Computed values

* monoclinic Fe₅Rh (space group C2/m, monoclinic): DFT-r2SCAN principal component of the electric field gradient at the rhodium site 1.45 ×10²¹ V/m², rhodium electric field gradient (EFG) asymmetry parameter 0.57
* YTiSi2O7 (space group C2): r2SCAN+U principal component of the electric field gradient at the silicon site 2.43 ×10²¹ V/m², silicon electric field gradient (EFG) asymmetry parameter 0.75
* tetragonal KTlCdF₄ (space group I4mm, tetragonal): DFT-r2SCAN principal component of the electric field gradient at the cadmium site -0.51 ×10²¹ V/m², cadmium electric field gradient (EFG) asymmetry parameter 0.00
* YRhBi2 (space group I4/mmm): r2SCAN+rVV10 principal component of the electric field gradient at the yttrium site -1.70 ×10²¹ V/m², yttrium electric field gradient (EFG) asymmetry parameter 0.00, principal component of the electric field gradient at the rhodium site -1.67 ×10²¹ V/m², rhodium electric field gradient (EFG) asymmetry parameter 0.00